DFT results

Within DFT (r2SCAN), Sn₃Pd₂RuMg₃ [P-62m] is found to have a N(EF) of 0.38 per eV per atom.

La2CuZnAl6 [P4mm] was studied in DFT (r2SCAN), where its N(EF) equals 0.19 per eV per atom.

β-SnLi was studied in DFT (r2SCAN), where its N(EF) equals 0.24 per eV per atom.

AlRuNiFe [F-43m] was studied in DFT (r2SCAN), where its N(EF) equals 0.56 per eV per atom.

Within r2SCAN+rVV10, Ta₂InTe₄ [Imm2] is found to have a N(EF) of 0.49 per eV per atom.

Within r2SCAN+rVV10, Sc₆CuBr₁₀ [P-1] is found to have a N(EF) of 0.41 per eV per atom.

Sc3MgHf2 [P4/mmm] was studied in DFT (r2SCAN), where its N(EF) equals 1.03 per eV per atom.

ZnPd₂ [P2/m] was studied in DFT (r2SCAN), where its N(EF) equals 0.36 per eV per atom.

Sn₂AgPtSr₂ [Pmc2₁] was studied in DFT (r2SCAN), where its N(EF) equals 0.49 per eV per atom.

Within DFT (r2SCAN), Ti2NiGe2 [C2/m] is found to have a N(EF) of 0.58 per eV per atom.

Within DFT (r2SCAN), Ni3Sn5Sb [P2/m] is found to have a N(EF) of 0.42 per eV per atom.

Within DFT (r2SCAN), Ir₁₂CaB₆ [R-3m] is found to have a N(EF) of 0.67 per eV per atom.

Within DFT (r2SCAN), Ti6NbGa5 [Immm] is found to have a N(EF) of 0.66 per eV per atom.

CoNiRh [Imm2] was studied in DFT (r2SCAN), where its N(EF) equals 0.97 per eV per atom.

Ba4LaMn3O12 [R-3m] was studied in r2SCAN+U, where its N(EF) equals 0.50 per eV per atom.

Within DFT (r2SCAN), Mn2Ni5Zn2 [C2/m] is found to have a N(EF) of 0.40 per eV per atom.

ZnAg₈ [I4/mmm] was studied in DFT (r2SCAN), where its N(EF) equals 0.27 per eV per atom.

SnZn₃Ba₂ [Fmmm] was studied in DFT (r2SCAN), where its N(EF) equals 0.43 per eV per atom.

Pt₅Pd₂Sb [Pbam] was studied in DFT (r2SCAN), where its N(EF) equals 0.78 per eV per atom.

Within DFT (r2SCAN), FeCoRh4 [P4/mmm] is found to have a N(EF) of 1.13 per eV per atom.

Within DFT (r2SCAN), CuPd₂Rh [P4/mmm] is found to have a N(EF) of 0.58 per eV per atom.

Within DFT (r2SCAN), Heusler AlAu₂Sc is found to have a N(EF) of 0.44 per eV per atom.

ZnNi₁₄Ti [P4/mmm] was studied in DFT (r2SCAN), where its N(EF) equals 1.07 per eV per atom.

Within r2SCAN+rVV10, Zr₅P₂S₄ [R-3m] is found to have a N(EF) of 0.29 per eV per atom.